First-principles data

PBEsol+D3(BJ) gives AgSn (P6₃/mmc) a calculated Eg of 0.00 eV.

HSE06+SOC predicts that Cu2CdGeTe2S2 (C2) has a S (undoped, 600 K) of -470 uV/K and a S (undoped, 900 K) of -313 uV/K.

DFT-r2SCAN predicts that Sr₂Ag₄Zn₅ (Fmmm) has a N_4d(EF) of Sr in states/(eV·Sr atom) of 0.87, a N_4d(EF) of Ag in states/(eV·Ag atom) of 0.039 and a N_3d(EF) of Zn in states/(eV·Zn atom) of 0.007.

DFT-r2SCAN predicts that antiperovskite Sc₃SnC has a room-temperature resistivity of 26.0 μΩ cm.

HSE06+SOC gives mobile holes (h⁺) in La₂Ti₂O₇ (C2/m) an absolute Seebeck coefficient S(T = 300 K) at doping level N = 1e+18 cm⁻³ of 676 uV/K, an absolute Seebeck coefficient S(T = 300 K) at doping level N = 1e+19 cm⁻³ of 479 uV/K, an absolute Seebeck coefficient S(T = 300 K) at doping level N = 1e+20 cm⁻³ of 290 uV/K and an absolute Seebeck coefficient S(T = 300 K) at doping level N = 1e+21 cm⁻³ of 130 uV/K.

r2SCAN+SOC gives Lu(OH)₂Br (Pnma) an energy separation of the spin-split valence bands of 0.00 meV, a spin-splitting parameter α of the valence band of 0.00 eV Å, a spin-orbit-induced spin splitting in the conduction band of 0.00 meV and a CB spin-splitting coefficient α of 0.00 eV Å.

DFT-r2SCAN predicts that CaRu6P4 (P-6m2) has an interband imaginary permittivity ε″ at 0.5 eV of 58, an interband imaginary permittivity ε″ at 0.75 eV of 58, an interband imaginary permittivity ε″ at 1 eV of 34, an interband imaginary permittivity ε″ at 1.25 eV of 31, an interband imaginary permittivity ε″ at 1.5 eV of 31 and an interband imaginary permittivity ε″ at 2 eV of 20.

DFT-r2SCAN predicts that SrRuO₃ (Cmmm) has a zz component of the Sr electric-field-gradient tensor in its principal axis system of 3.27 ×10²¹ V/m², a Sr quadrupolar asymmetry parameter ηQ of 0.84, an absolute value of the nuclear quadrupole coupling constant of strontium of 24.2 MHz, a highest nuclear quadrupole resonance frequency of strontium of 3.79 MHz, a zz component of the Ru electric-field-gradient tensor in its principal axis system of -19.0 ×10²¹ V/m² and a Ru quadrupolar asymmetry parameter ηQ of 0.02.